Compound; Space group; Functional; Energy of formation [eV/atom]; measured
monoclinic Rb3Nd2TbTe6; C2/m, monoclinic; r2SCAN+rVV10; -1.67; -
cubic Rh2CuSi; Fm-3m, cubic; DFT-r2SCAN; -0.57; -
ZrZnIn; Amm2; DFT-r2SCAN; -0.35; -
UO2(OH)2; Cmce; r2SCAN+rVV10; -2.32; formation enthalpy -365.2 kcal/mol (α, 298 K)
monoclinic V4Mn2Ga3C3; C2/c, monoclinic; DFT-r2SCAN; -0.44; -
SrLa2Mg3; P4/mmm; DFT-r2SCAN; -0.09; -
cubic Mn2Ir6B; Fm-3m, cubic; DFT-r2SCAN; -0.26; -
trigonal PbZrP2O8; P-3m1, trigonal; DFT-HSE06; -2.54; -
monoclinic KHf8C2N8; P2/m, monoclinic; DFT-r2SCAN; -1.64; -
rhombohedral B6Sb; R-3m, rhombohedral; DFT-r2SCAN; 0.01; -
orthorhombic In3PAs2; Immm, orthorhombic; DFT-PBEsol; -0.05; -
monoclinic Cs3PuF7; Cm, monoclinic; DFT-r2SCAN; -3.45; -
tetragonal Ta4CoCu; P4/mcc, tetragonal; DFT-r2SCAN; -0.08; -
Ag2CdSnSe4; Pm; DFT-HSE06; -0.39; Ag2CdSnSe4 (orthorhombic, Cmc21): formation enthalpy -300.8 kJ/mol, or -0.3897 eV/atom (298 K, EMF)
Cs2Al4SiP6; P-4m2; DFT-r2SCAN; -0.53; -
wurtzite-derived Zn2PN3; -; DFT-r2SCAN; -0.55; -